Calculated properties

MgNi3Pd4 [P4/mmm, No. 123], (113) surface by r²SCAN → work function φ 4.52 eV
Pt5Zn4Al [P4/mmm, No. 123] by r²SCAN → L* (CIELAB colour) 79, CIE a* 1, color parameter b* 7, chroma in the CIE L*a*b* colour space 8